Computed values

## Ta4Mo3W in P4/mmm
PBEsol+DMFT results
electronic heat capacity coefficient γ: 12.472 mJ/(mol K²)

## orthorhombic Ti2WMoS2Se6 in Pmm2, No. 25, +2% biaxial strain in the (010) plane
PBEsol+DMFT results
electronic heat capacity coefficient γ: 19.26 mJ/(mol K²)

## rhombohedral Mg2ScTi3S8 in R-3m, No. 166
r2SCAN results
energy above hull: 56 meV/atom
cohesive energy: 4.92 eV/atom
states at Fermi level: 0.18 per eV per atom
unenhanced Sommerfeld coefficient: 5.9 mJ/(mol K²)
density: 2.88 g/cm³

## rhombohedral CaSnS3 in R-3, No. 148
r2SCAN results
vibrational entropy (50 K): 14.0 J/(mol K)
vibrational entropy (100 K): 46.5 J/(mol K)
vibrational entropy (200 K): 107.0 J/(mol K)
vibrational entropy (298 K): 151.0 J/(mol K)
vibrational entropy (600 K): 234.0 J/(mol K)
vibrational entropy (1000 K): 297.0 J/(mol K)

## tetragonal ScVP in P4/nmm, No. 129
r2SCAN results
energy above hull: 0.0 meV/atom
cohesive energy: 5.21 eV/atom
states at Fermi level: 0.50 per eV per atom
unenhanced Sommerfeld coefficient: 3.54 mJ/(mol K²)
density: 4.60 g/cm³

## TiIrGe in P-6m2, -1.5% uniaxial strain along [0001]
PBEsol+DMFT results
electronic heat capacity coefficient γ: 4.890 mJ/(mol K²)

## tetragonal vanadia (V2O5) in P4/n, No. 85
r2SCAN+rVV10, harmonic results
ratio of the lowest phonon gap's upper edge to its lower (1 if there is no gap) by r2SCAN: 1.2
zero-point energy by r2SCAN: 76.9 meV per atom
vibrational entropy at 298 K by r2SCAN: 130.2 J/(mol K)
lab value: V2O5 (orthorhombic, Pmmn): standard entropy 131 J/(mol K) (298 K)

## Mn2Fe(CN)6 in P-31m
r2SCAN results
isochoric heat capacity (50 K): 39 J/(mol K)
isochoric heat capacity (100 K): 110 J/(mol K)
isochoric heat capacity (200 K): 206 J/(mol K)
isochoric heat capacity (298 K): 255 J/(mol K)
isochoric heat capacity (600 K): 312 J/(mol K)
isochoric heat capacity (1000 K): 342 J/(mol K)

## cubic Rh3PbH in Pm-3m, No. 221
r2SCAN results
energy above hull: 0.0 meV/atom
cohesive energy: 4.38 eV/atom
states at Fermi level: 0.52 per eV per atom
unenhanced Sommerfeld coefficient: 6.15 mJ/(mol K²)
density: 13.14 g/cm³
formation energy with spin-orbit coupling: -0.064 eV/atom

## cubic CoCu in Pm-3m, No. 221
PBEsol+DMFT results
electronic heat capacity coefficient γ: 44.14 mJ/(mol K²)

## Sr2GeN2 in P42/mbc
r2SCAN results
vibrational entropy (50 K): 12.0 J/(mol K)
vibrational entropy (100 K): 42.5 J/(mol K)
vibrational entropy (200 K): 97.0 J/(mol K)
vibrational entropy (298 K): 137.0 J/(mol K)
vibrational entropy (600 K): 217.5 J/(mol K)
vibrational entropy (1000 K): 279.5 J/(mol K)

## hexagonal Ni2PbGa2 in P6_3/mmc, No. 194
PBEsol+DMFT results
electronic heat capacity coefficient γ: 5.555 mJ/(mol K²)

## Ca2Cu3Zn2 in C2/m
r2SCAN results
energy above hull: 47 meV/atom
cohesive energy: 2.84 eV/atom
states at Fermi level: 0.43 per eV per atom
unenhanced Sommerfeld coefficient: 7.00 mJ/(mol K²)
density: 5.10 g/cm³

## orthorhombic Y6Co2Ru in Immm, No. 71
r2SCAN results
energy above hull: 75 meV/atom
cohesive energy: 4.60 eV/atom
states at Fermi level: 0.72 per eV per atom
unenhanced Sommerfeld coefficient: 15.39 mJ/(mol K²)
density: 5.86 g/cm³

## CrSb2S6 in C2/m
r2SCAN+rVV10 results
isochoric heat capacity (50 K): 45.0 J/(mol K)
isochoric heat capacity (100 K): 115.2 J/(mol K)
isochoric heat capacity (200 K): 182.7 J/(mol K)
isochoric heat capacity (298 K): 204.3 J/(mol K)
isochoric heat capacity (600 K): 218.7 J/(mol K)
isochoric heat capacity (1000 K): 222.3 J/(mol K)

## FeIr8 in I4/mmm, +3% biaxial strain in the (001) plane
PBEsol+DMFT results
electronic heat capacity coefficient γ: 35.325 mJ/(mol K²)